Simulation summary

r2SCAN+U predicts that trigonal AgMnO6Pu (P-31c) has a number of electrons in occupied 4d states per Ag atom of 9.7, an occupied Ag 4d band center relative to the valence band maximum of -1.99 eV, a number of electrons in occupied 3d states per Mn atom of 4.8, an occupied Mn 3d band center relative to the valence band maximum of -4.82 eV, a number of electrons in occupied 6d states per Pu atom of 1.5 and an occupied Pu 6d band center relative to the valence band maximum of -4.98 eV. r2SCAN+rVV10 predicts that monoclinic In2S3Sn2 (C2/c) has a number of electrons in occupied 3p states per S atom of 4.6 and a band center ε_3p − EF of occupied S states of -4.06 eV. DFT-r2SCAN predicts that rhombohedral B6Ba7HfO18 (R-3) has a number of electrons in occupied 5p states per Ba atom of 5.9, an occupied Ba 5p band center relative to the valence band maximum of -10.51 eV, a number of electrons in occupied 5d states per Hf atom of 1.8, an occupied Hf 5d band center relative to the valence band maximum of -4.07 eV, a number of electrons in occupied 2p states per B atom of 1.1 and an occupied B 2p band center relative to the valence band maximum of -3.91 eV. DFT-r2SCAN gives monoclinic La6PdRh3 (P2_1/m) a number of electrons in occupied 5d states per La atom of 2.0, a band center ε_5d − EF of occupied La states of -1.99 eV, a number of electrons in occupied 4f states per La atom of 0.2, a band center ε_4f − EF of occupied La states of -2.21 eV, a number of electrons in occupied 4d states per Rh atom of 8.3 and a band center ε_4d − EF of occupied Rh states of -2.72 eV. DFT-r2SCAN gives cubic SiZn23Zr6 (Fm-3m) a number of electrons in occupied 4d states per Zr atom of 3.8, a band center ε_4d − EF of occupied Zr states of -2.26 eV, a number of electrons in occupied 3d states per Zn atom of 10, a band center ε_3d − EF of occupied Zn states of -7.91 eV, a number of electrons in occupied 3p states per Si atom of 3.0 and a band center ε_3p − EF of occupied Si states of -3.05 eV. r2SCAN+rVV10 predicts that triclinic C17H13BrN4O2 (P-1) has a number of electrons in occupied 2p states per C atom of 2.7, an occupied C 2p band center relative to the valence band maximum of -5.16 eV, a number of electrons in occupied 1s states per H atom of 0.7, an occupied H 1s band center relative to the valence band maximum of -5.46 eV, a number of electrons in occupied 2p states per O atom of 4.6 and an occupied O 2p band center relative to the valence band maximum of -3.14 eV. DFT-r2SCAN predicts that orthorhombic TaW5 (Cmmm) has a number of electrons in occupied 5d states per Ta atom of 4.0, a band center ε_5d − EF of occupied Ta states of -2.76 eV, a number of electrons in occupied 5d states per W atom of 4.9 and a band center ε_5d − EF of occupied W states of -2.91 eV. DFT-r2SCAN predicts that orthorhombic Ca5Ga6La (Cmmm) has a number of electrons in occupied 5d states per La atom of 2.4, a band center ε_5d − EF of occupied La states of -2.17 eV, a number of electrons in occupied 4f states per La atom of 0.2, a band center ε_4f − EF of occupied La states of -1.01 eV, a number of electrons in occupied 4s states per Ga atom of 1.5 and a band center ε_4s − EF of occupied Ga states of -5.87 eV. r2SCAN+rVV10 predicts that Rb2H2Te (C2/c) has a number of electrons in occupied 5p states per Te atom of 5.4 and an occupied Te 5p band center relative to the valence band maximum of -0.25 eV. DFT-r2SCAN predicts that SrRh6Si3As (P-6m2) has a number of electrons in occupied 4p states per As atom of 3.3 and a band center ε_4p − EF of occupied As states of -5.70 eV. DFT-r2SCAN gives rhombohedral Al4NiPtRu2 (R-3m) a number of electrons in occupied 3p states per Al atom of 2.1 and a band center ε_3p − EF of occupied Al states of -4.94 eV. r2SCAN+rVV10 gives Pd2TeSe3 (C2/m) a number of electrons in occupied 4d states per Pd atom of 8.9, a band center ε_4d − EF of occupied Pd states of -3.90 eV, a number of electrons in occupied 5s states per Te atom of 1.9, a band center ε_5s − EF of occupied Te states of -11.70 eV, a number of electrons in occupied 5p states per Te atom of 3.9 and a band center ε_5p − EF of occupied Te states of -3.64 eV. DFT-r2SCAN gives tetragonal Ba2IrKO4 (I4/mmm) a number of electrons in occupied 2p states per O atom of 5.1 and an occupied O 2p band center relative to the valence band maximum of -3.49 eV. r2SCAN+rVV10 gives trigonal Cl6GeRbSc (P312) a number of electrons in occupied 3p states per Cl atom of 5.5 and an occupied Cl 3p band center relative to the valence band maximum of -2.38 eV. DFT-r2SCAN gives rhombohedral AlCs2O12Te3 (R-3m) a number of electrons in occupied 5p states per Te atom of 1.3, a band center ε_5p − EF of occupied Te states of -5.79 eV, a number of electrons in occupied 2p states per O atom of 5.0 and a band center ε_2p − EF of occupied O states of -2.46 eV. DFT-r2SCAN gives rhombohedral La2Mg5Zn12 (R-3m) a number of electrons in occupied 5d states per La atom of 3.2, a band center ε_5d − EF of occupied La states of -1.80 eV, a number of electrons in occupied 4f states per La atom of 0.2, a band center ε_4f − EF of occupied La states of -1.27 eV, a number of electrons in occupied 3d states per Zn atom of 10 and a band center ε_3d − EF of occupied Zn states of -7.47 eV. DFT-r2SCAN predicts that LaPt2GaSi (P4/nmm) has a number of electrons in occupied 5d states per La atom of 2.1, a band center ε_5d − EF of occupied La states of -2.86 eV, a number of electrons in occupied 4f states per La atom of 0.2, a band center ε_4f − EF of occupied La states of -2.25 eV, a number of electrons in occupied 5d states per Pt atom of 8.9 and a band center ε_5d − EF of occupied Pt states of -3.90 eV. DFT-r2SCAN gives monoclinic AsCu5Pd4 (C2/m) a number of electrons in occupied 4p states per As atom of 3.6 and a band center ε_4p − EF of occupied As states of -5.09 eV. DFT-r2SCAN gives tetragonal CuGa4Ni3Y2 (P-4m2) a number of electrons in occupied 4d states per Y atom of 2.0, a band center ε_4d − EF of occupied Y states of -2.50 eV, a number of electrons in occupied 3d states per Ni atom of 8.9, a band center ε_3d − EF of occupied Ni states of -1.86 eV, a number of electrons in occupied 3d states per Cu atom of 9.7 and a band center ε_3d − EF of occupied Cu states of -3.46 eV. DFT-r2SCAN gives monoclinic BCu3O5 (P2_1/c) a number of electrons in occupied 3d states per Cu atom of 9.2, an occupied Cu 3d band center relative to the valence band maximum of -2.76 eV, a number of electrons in occupied 2p states per B atom of 1.0, an occupied B 2p band center relative to the valence band maximum of -6.18 eV, a number of electrons in occupied 2p states per O atom of 5.0 and an occupied O 2p band center relative to the valence band maximum of -4.43 eV. DFT-r2SCAN gives tetragonal Pd4Pt4Sn (I4/mmm) a number of electrons in occupied 4d states per Pd atom of 9.3, a band center ε_4d − EF of occupied Pd states of -2.82 eV, a number of electrons in occupied 5d states per Pt atom of 9.0, a band center ε_5d − EF of occupied Pt states of -3.07 eV, a number of electrons in occupied 5s states per Sn atom of 1.3 and a band center ε_5s − EF of occupied Sn states of -8.53 eV. r2SCAN+U predicts that tetragonal BaMn2O5Y (P4/nmm) has a number of electrons in occupied 2p states per O atom of 5.1 and a band center ε_2p − EF of occupied O states of -4.11 eV. r2SCAN+rVV10 gives rhombohedral CsH2PtRb (R3m) a number of electrons in occupied 5p states per Cs atom of 6.0, an occupied Cs 5p band center relative to the valence band maximum of -7.97 eV, a number of electrons in occupied 4p states per Rb atom of 6.0, an occupied Rb 4p band center relative to the valence band maximum of -10.73 eV, a number of electrons in occupied 5d states per Pt atom of 9.5 and an occupied Pt 5d band center relative to the valence band maximum of -0.25 eV. DFT-r2SCAN gives tetragonal In5LaNi (P4/mmm) a number of electrons in occupied 5d states per La atom of 2.5, a band center ε_5d − EF of occupied La states of -2.44 eV, a number of electrons in occupied 4f states per La atom of 0.2, a band center ε_4f − EF of occupied La states of -1.18 eV, a number of electrons in occupied 3d states per Ni atom of 8.9 and a band center ε_3d − EF of occupied Ni states of -1.92 eV. DFT-r2SCAN gives cubic GaMnPtV (F-43m) a number of electrons in occupied 4s states per Ga atom of 1.3, a band center ε_4s − EF of occupied Ga states of -7.30 eV, a number of electrons in occupied 4p states per Ga atom of 2.7 and a band center ε_4p − EF of occupied Ga states of -3.68 eV. DFT-r2SCAN predicts that YCo4Ge6 (I-42m) has a number of electrons in occupied 4p states per Ge atom of 2.7 and a band center ε_4p − EF of occupied Ge states of -4.11 eV. DFT-r2SCAN gives monoclinic AlBaGaO4 (C2) a number of electrons in occupied 3p states per Al atom of 0.7, an occupied Al 3p band center relative to the valence band maximum of -2.81 eV, a number of electrons in occupied 2p states per O atom of 5.2 and an occupied O 2p band center relative to the valence band maximum of -1.67 eV. r2SCAN+rVV10 predicts that C9H13ClCuN2O3 (P21) has a number of electrons in occupied 2p states per N atom of 3.7, an occupied N 2p band center relative to the valence band maximum of -4.83 eV, a number of electrons in occupied 1s states per H atom of 0.6, an occupied H 1s band center relative to the valence band maximum of -6.26 eV, a number of electrons in occupied 3d states per Cu atom of 9.3 and an occupied Cu 3d band center relative to the valence band maximum of -2.27 eV. r2SCAN+U gives MnAs3O9 (C2221) a number of electrons in occupied 3d states per Mn atom of 4.8, an occupied Mn 3d band center relative to the valence band maximum of -3.54 eV, a number of electrons in occupied 4s states per As atom of 0.5, an occupied As 4s band center relative to the valence band maximum of -9.46 eV, a number of electrons in occupied 4p states per As atom of 1.2 and an occupied As 4p band center relative to the valence band maximum of -5.51 eV. r2SCAN+rVV10 predicts that SnOF2 (Pca21) has a number of electrons in occupied 5s states per Sn atom of 0.6, an occupied Sn 5s band center relative to the valence band maximum of -6.30 eV, a number of electrons in occupied 5p states per Sn atom of 0.8, an occupied Sn 5p band center relative to the valence band maximum of -3.72 eV, a number of electrons in occupied 2p states per O atom of 5.0 and an occupied O 2p band center relative to the valence band maximum of -2.04 eV. DFT-r2SCAN predicts that orthorhombic PtRuVW (Pmmm) has a number of electrons in occupied 3d states per V atom of 3.9, a band center ε_3d − EF of occupied V states of -1.86 eV, a number of electrons in occupied 5d states per W atom of 4.9, a band center ε_5d − EF of occupied W states of -2.93 eV, a number of electrons in occupied 4d states per Ru atom of 7.3 and a band center ε_4d − EF of occupied Ru states of -2.81 eV. r2SCAN+rVV10 predicts that C11H17NO (C2) has a number of electrons in occupied 2p states per C atom of 2.9, an occupied C 2p band center relative to the valence band maximum of -4.76 eV, a number of electrons in occupied 1s states per H atom of 0.7, an occupied H 1s band center relative to the valence band maximum of -5.25 eV, a number of electrons in occupied 2p states per O atom of 4.8 and an occupied O 2p band center relative to the valence band maximum of -3.45 eV.